Simulation summary

zirconium dodecaboride (100) (Fm-3m)/distrontium silicide (001) (Pnma) / r2SCAN+rVV10 / minimum atom–atom distance between film and substrate 2.11 angstrom / interfacial dipole energy 2.90 eV
niobium nitride (100) (Fm-3m)/neodymium oxychloride (001) (P4/nmm) / r2SCAN+rVV10 / minimum atom–atom distance between film and substrate 2.86 angstrom / interfacial dipole energy 0.0358 eV
hafnium nitride (100) (Fm-3m)/copper aluminum disulfide (101) (I-42d) / r2SCAN+rVV10 / minimum atom–atom distance between film and substrate 2.49 angstrom / interfacial dipole energy -3.17 eV
I4/mmm WSi2(001) on Fm-3m NaBr(100) / r2SCAN+rVV10 / minimum atom–atom distance between film and substrate 2.79 angstrom / interfacial dipole energy 0.71 eV
vanadium diboride (10-11) (P6/mmm)/AlInAs2(100) (P-4m2) [zincblende (110)] / r2SCAN+rVV10 / minimum atom–atom distance between film and substrate 2.09 angstrom / interfacial dipole energy 0.384 eV
NbGa3(001) (I4/mmm)/zinc orthostannate (001) (Imma) [spinel (100)] / r2SCAN+rVV10 / minimum atom–atom distance between film and substrate 1.92 angstrom / interfacial dipole energy 0.00 eV
magnesium germanium phosphide (001) (I-42d)/zinc selenide (100) (F-43m) / r2SCAN+rVV10 / minimum atom–atom distance between film and substrate 2.31 angstrom
hafnium tritelluride (001) (P2_1/m)/gallium oxide (100) (C2/m) / r2SCAN+rVV10 / minimum atom–atom distance between film and substrate 3.31 angstrom / interfacial dipole energy -0.32 eV
zirconium digermanide (001) (Cmcm)/boron carbide (010) (Cm), coincidence cell 2 / r2SCAN+rVV10 / minimum atom–atom distance between film and substrate 1.99 angstrom / interfacial dipole energy 0.0229 eV
copper dialuminide (110) (I4/mcm)/rhodium trifluoride (0001) (R-3c) / r2SCAN+rVV10 / minimum atom–atom distance between film and substrate 1.72 angstrom / interfacial dipole energy -2.34 eV
niobium nitride (10-10) (P-6m2)/lithium selenide (111) (Fm-3m), coincidence cell 2 / r2SCAN+rVV10 / minimum atom–atom distance between film and substrate 2.14 angstrom / interfacial dipole energy 0.942 eV
Pbca ZnSb(100) on F-43m GaAs(100) / r2SCAN+rVV10 / minimum atom–atom distance between film and substrate 2.39 angstrom / interfacial dipole energy -0.408 eV